[DFT (r2SCAN)] MoNi4Pd (space group F-43m, cubic): elastic constant (C11) = 376 GPa, elastic constant (C12) = 173 GPa, elastic constant (C44) = 129 GPa
[DFT (r2SCAN)] Sc2Se3 (space group R-3c, rhombohedral): energy above hull = 46 meV/atom, cohesive energy = 5.05 eV/atom, density = 4.47 g/cm³; vs experiment: Sc2Se3 (Fddd): cohesive energy 4.91 eV per atom (heats of formation); Sc2Se3 (Sc2S3 type, orthorhombic, Fddd): density 4.55 g/cm³ (298 K)